Calculated properties

Compound & Space group & Functional & Splitting of the top two valence bands [eV] \\
\hline
Hg1 Na2 Se4 Zr1 & P2/m & r2SCAN+rVV10 & 0.77 \\
Cr2 O8 Sc1 Tl1 & P-3m1 & r²SCAN & 0.08 \\
Ca1 N2 Sn1 & R-3m & r²SCAN & 0.00 \\
As1 K1 Sr1 & Pnma & r2SCAN+rVV10 & 0.00 \\